First-principles data

half-Heusler ScPdSb | r²SCAN + spin-orbit coupling | Δ$_{SO}$: 0.21 eV | energy separation of the spin-split valence bands: 0.00 meV | SOC-induced conduction-band spin splitting: 4 meV | spin-splitting coefficient α for conduction electrons: 0.17 eV Å
Li$_4$RhF$_7$ in #216 | r²SCAN + spin-orbit coupling | Δ$_{SO}$: 0.24 eV | energy separation of the spin-split valence bands: 15 meV | valence-band spin-splitting strength α$_v$: 0.06 eV Å | SOC-induced conduction-band spin splitting: 0.00 meV